First-principles data

Crystal; Space group; System; Theory; Remark; Result
InGa2As3; Pmm2; neutral Ga vacancy (site 2 of 3), 24-atom cell, from the pure elements; AM05; doubtful: it includes the strain energy of another functional's geometry; defect formation energy 2.92 eV
Fe₃Mo₄; P6/mmm, No. 191; -; r2SCAN meta-GGA; -; "real part of the dielectric function at 633 nm -7.8; optical dielectric constant (imaginary part, 633 nm) 32"
Ge₂S₃Se; Cm, No. 8; -; rVV10; -; formation energy per atom -0.32 eV/atom
BaBiBS4; C2/m; -; DFT (PBEsol); -; "softest optical mode frequency at q = 0 (negative if unstable) -34.38 cm-1; average high-frequency dielectric constant 7.525; static refractive index n(0) averaged over directions 2.743"
CdSSe (Se fraction 0.25)–MgSeTe (Te fraction 0.125) heterointerface, strained to InP (001); -; -; HSE06+SOC; -; "conduction band step from CdS₀.₇₅Se₀.₂₅ to MgSe₀.₈₇₅Te₀.₁₂₅ 1.242 eV; valence band step from MgSe₀.₈₇₅Te₀.₁₂₅ to CdS₀.₇₅Se₀.₂₅ -0.050 eV; calculated energy gap of CdS₀.₇₅Se₀.₂₅ 1.848 eV; calculated energy gap of MgSe₀.₈₇₅Te₀.₁₂₅ 3.040 eV"
PdLaRbO₃; C2/m, No. 12; -; r2SCAN meta-GGA; -; "principal EFG component Vzz at the Rb site -4.69 ×10²¹ V/m²; quadrupole asymmetry parameter for rubidium 0.06; modulus of the rubidium nuclear quadrupole coupling e²Qq/h 15.1 MHz; highest Rb NQR frequency 7.57 MHz; principal EFG component Vzz at the La site 5.87 ×10²¹ V/m²; quadrupole asymmetry parameter for lanthanum 0.82"
K2CrSnF6; C2/m; -; r2SCAN+U; -; "E above hull 173 meV atom⁻¹; crystal density 3.61 g/cm^3; ΔEf with SOC -2.696 eV/atom"
AuGeSe; Pca2₁, No. 29; -; r2SCAN meta-GGA; metallic, and in good metals electrons carry most of the heat; "Pugh's ratio B/G 3.45; compressional wave velocity 3.57 km/s; vt 1.63 km/s; vm 1.84 km/s; TD 198 K; κ_min 0.50 W/(m·K)"
C₁₆H₁₇ClN₂O₃; P-1, No. 2; -; r2SCAN+rVV10; -; formation energy per atom -0.24 eV/atom
BiPd₂La₅; I4/mcm, No. 140; -; r2SCAN meta-GGA; -; bulk modulus 50 GPa
D019 lanthanum trialuminide; -; -; r2SCAN meta-GGA; -; "real part of the dielectric function at 633 nm -3.7; optical dielectric constant (imaginary part, 633 nm) 31"
HgCu₂SiTeS₃; Cm, No. 8; -; r2SCAN+SOC; The undoped crystal's own electrons and holes change the coefficient by 10 μV/K or more up to 10¹⁸ per cm³ at 600 K and up to 10¹⁹ at 900 K, and the second set's often at heavier doping and lower temperature too. Those values, of which some even have their sign reversed, hang on the gap, and on giving electrons and holes the same relaxation time. r2SCAN usually makes a gap too narrow. HSE06 gives these bands a gap of 1.21 eV; "intrinsic thermopower along the most conductive direction at room temperature -275 μV/K; intrinsic thermopower along the most conductive direction at 600 K -164 μV/K; intrinsic thermopower along the most conductive direction at 900 K -136 μV/K; 300 K undoped thermopower along the axis of second-highest σ -608 μV/K; 600 K undoped thermopower along the axis of second-highest σ -374 μV/K; 900 K undoped thermopower along the axis of second-highest σ -282 μV/K"
RuLiKF₆; P312, No. 149; -; r2SCAN meta-GGA; -; "E above hull 20 meV atom⁻¹; E_coh 4.12 eV/atom; crystal density 3.17 g/cm^3"
UGd₂Li₆N₆; P-31m, No. 162; point defect V_{N}⁰, N-rich chemical potentials; r2SCAN meta-GGA; -; defect formation energy 3.36 eV
GaBiSeO₆; P312, No. 149; -; HSE06 hybrid DFT; -; calculated bandgap 2.99 eV
InBi₄Te₇; P-3m1, No. 164; -; r2SCAN+rVV10; -; volume 34.0 A^3/atom